Calculations on Sr3Rh2O5Cl2 in I4/mmm, tetragonal with r²SCAN yield a calculated density of 5.35 g cm⁻³, an E_compound − E_competing phases of 122 meV per atom, a cohesive energy (E_coh) of 4.80 eV per atom and a DOS at the Fermi level of 0.33 per eV per atom.
Calculations on VP2O7 in P2_1, monoclinic with r2SCAN+U (remark: the magnetic order is undecided) yield a largest local moment of 0.82 Bohr magnetons and a lowest energy among non-FM spin configurations, referenced to FM of 0.0 meV per magnetic atom.
With GGA-PBEsol, we obtain for ordered Ta0.5Nb0.5 in Pm-3m, cubic an atomic volume of 17.6 Å^3/atom.
Calculations on WSeTe in R3m, rhombohedral with PBE0@PBE yield a calculated minimum vertical band gap of 2.572 eV.